DFT results

InAsS4 in I-4 by r²SCAN+rVV10 → unit-cell volume (Z = 2) 303.5 Å³
MnNi14Sn intermetallic in P4/mmm by GGA-PBEsol → unit-cell volume (16 atoms) 176.2 Å³
DyFe2Si2 in I4/mmm by r²SCAN → unit-cell volume (Z = 2) 155.1 Å³
Ba2MgPd in R3m by r²SCAN → unit-cell volume (hexagonal axes) 495.0 Å³, number of formula units Z 3
LaGd2Pb9 intermetallic in P-3m1 by r²SCAN → unit-cell volume (12 atoms) 352.3 Å³
sodium gadolinium sulfide (NaGdS2) in C2/m by r²SCAN → unit-cell volume 549.4 Å³, number of formula units Z 6
α-GeTe in R3m by r²SCAN+rVV10 → unit-cell volume (hexagonal axes, 6 atoms) 163.3 Å³
RuTaO4 in Cmmm by PET-OMat-S (machine-learned potential) → unit-cell volume (Z = 2) 138.0 Å³, volume per atom 11.50 Å³
NiSc in Pm-3m by PET-OMat-S (machine-learned potential) → unit-cell volume 31.69 Å³, number of formula units Z 1, volume per atom 15.85 Å³
platinum silver boride (Pt2AgB) in P-3m1 by mBEEF → unit-cell volume (Z = 1) 56.67 Å³
calcium zinc tungsten oxide (CaZnW2O8) in P2 by GGA-PBE → unit-cell volume 150.2 Å³, number of formula units Z 1
lead mercury zinc telluride (PbHg2ZnTe4) in I-4 by HSE → unit-cell volume 585.6 Å³, number of atoms in the cell 16